DFT results

We ran DFT (r2SCAN) on Ni3Zn2Sb (No. 164) and found that its DOS at the Fermi level is 0.44 per eV per atom.
We ran DFT (r2SCAN) on TiRhAs (Pnma) and found that its DOS at the Fermi level is 0.14 per eV per atom.
We ran DFT (r2SCAN) on ScZr14Nb (No. 38) and found that its DOS at the Fermi level is 1.14 per eV per atom.
When CaFeTa2N4 (No. 63) is calculated with DFT (r2SCAN), the DOS at the Fermi level is 0.092 per eV per atom.
We ran DFT (r2SCAN) on Ru2AlSn (No. 225) and found that its DOS at the Fermi level is 0.31 per eV per atom.
When Y2PI2 (No. 164) is calculated with r²SCAN+rVV10, the DOS at the Fermi level is 0.28 per eV per atom.
When Sc4Mg5In (C2/m) is calculated with DFT (r2SCAN), the DOS at the Fermi level is 0.67 per eV per atom.
We ran DFT (r2SCAN) on SrCu2Zn2 (I4/mmm) and found that its DOS at the Fermi level is 0.49 per eV per atom.
When Ag8Zn2In (No. 12) is calculated with DFT (r2SCAN), the DOS at the Fermi level is 0.25 per eV per atom.
We ran DFT (r2SCAN) on Sc3FeRh4 (P4/mmm) and found that its DOS at the Fermi level is 0.32 per eV per atom.
When Ca3Pd7P4 (No. 12) is calculated with DFT (r2SCAN), the DOS at the Fermi level is 0.45 per eV per atom.
We ran DFT (r2SCAN) on Cu3AuZn6 (No. 11) and found that its DOS at the Fermi level is 0.24 per eV per atom.
We ran DFT (r2SCAN) on Sc5FeCu4 (No. 123) and found that its DOS at the Fermi level is 0.82 per eV per atom.
We ran r²SCAN+rVV10 on Mn2CrS6 (C2/m) and found that its DOS at the Fermi level is 0.29 per eV per atom.
When HfAu3Al (No. 221) is calculated with DFT (r2SCAN), the DOS at the Fermi level is 0.45 per eV per atom.
We ran DFT (r2SCAN) on TiTaB2 (No. 38) and found that its DOS at the Fermi level is 0.36 per eV per atom.